DFT results

Q: What does r²SCAN+U give for SrMnO2(SO4) [P-1]?
A: The cell volume is 949.7 Å³ and the number of atoms in the cell is 72.

Q: What does GGA-PBEsol give for Mn2Fe3Co2Pt [C2/m]?
A: The cell volume is 191.3 Å³, the number of atoms in the cell is 16 and the volume per atom is 11.95 Å³.

Q: What does GGA-PBEsol give for Pb2Cd3SSe4 [Imm2, #44]?
A: The cell volume is 522.0 Å³, the number of formula units Z is 2 and the volume per atom is 26.10 Å³.

Task: estimate the r²SCAN+rVV10 result for Co2Cu2In2BiSb [Pm, #6].
Answer: volume of the conventional unit cell (8 atoms) 135.4 Å³ and volume per atom 16.92 Å³

Task: estimate the BLYP result for ScPdCuSn [F-43m, #216].
Answer: unit-cell volume 293.5 Å³ and number of formula units Z 4

Q: What does r²SCAN give for ScCu6Ga4 [P-6m2, #187]?
A: The conventional cell volume is 156.4 Å³, the number of formula units Z is 1 and the volume per atom is 14.22 Å³.

Q: What does r²SCAN give for CaGeO3 [Cmcm]?
A: The volume of the conventional unit cell (20 atoms) is 207.6 Å³.

Q: What does MACE-MPA-0 (machine-learned potential) give for V4CrS4 [I4/m]?
A: The cell volume (Z = 2) is 248.4 Å³ and the volume per atom is 13.80 Å³.

Task: estimate the PET-MAD-S 1.6 (machine-learned potential) result for ZnHg4STe4 [Imm2, #44].
Answer: conventional cell volume 638.2 Å³, number of formula units Z 2 and volume per atom 31.91 Å³

Task: estimate the r²SCAN result for Sr3SnSe [Pm-3m, #221].
Answer: unit cell volume (5 atoms) 194.3 Å³

Task: estimate the SevenNet-0+D3(BJ) (machine-learned potential) result for BaMgPO4F [C2/c, #15].
Answer: unit cell volume 432.0 Å³, number of formula units Z 4 and volume per atom 13.50 Å³

Task: estimate the PBE+U result for Ni4SnO8 [R-3m, #166].
Answer: unit cell volume (hexagonal axes) 440.7 Å³ and number of atoms in the cell 39

Task: estimate the rev-vdW-DF2 result for WVMo2Te8 [P3m1, #156].
Answer: unit cell volume 303.9 Å³, number of atoms in the cell 12 and volume per atom 25.32 Å³

Task: estimate the GGA-PBEsol result for Ga5P2AsSb2 [Imm2].
Answer: cell volume V 475.6 Å³ and number of formula units Z 2

Q: What does GGA-PBE give for Ta2Co [Pnma]?
A: The volume of the conventional unit cell is 188.0 Å³, the number of atoms in the cell is 12 and the volume per atom is 15.67 Å³.

Q: What does GGA-PBEsol give for Hf3NbCN2 [Imm2]?
A: The cell volume V is 180.7 Å³ and the number of atoms in the cell is 14.

Task: estimate the r²SCAN result for MgAl2SiO6 [R3, #146].
Answer: unit-cell volume (hexagonal axes) 255.3 Å³ and number of formula units Z 3

Q: What does r²SCAN+D4 give for P4O6F6 [R3, #146]?
A: The volume of the conventional unit cell (hexagonal axes, 48 atoms) is 981.6 Å³.

Task: estimate the DFT-LDA result for KOCN [R3m].
Answer: unit cell volume (hexagonal axes) 215.4 Å³ and number of atoms in the cell 12

Task: estimate the DFT-LDA result for PtAuSb2 [P-3m1, #164].
Answer: unit cell volume 87.64 Å³ and number of atoms in the cell 4

Task: estimate the optB88-vdW result for cubic GaN.
Answer: unit cell volume 95.18 Å³ and number of formula units Z 4

Task: estimate the r²SCAN result for ZrSnGe [I41/amd, #141].
Answer: unit cell volume (24 atoms) 494.6 Å³

Q: What does PET-MAD-S 1.6 (machine-learned potential) give for HfSn3O8 [Pmmm, #47]?
A: The cell volume is 146.5 Å³, the number of atoms in the cell is 12 and the volume per atom is 12.20 Å³.

Task: estimate the GGA-PBEsol result for Ba2GeSiN4 [I-4].
Answer: volume of the conventional unit cell 237.5 Å³, number of atoms in the cell 16 and volume per atom 14.84 Å³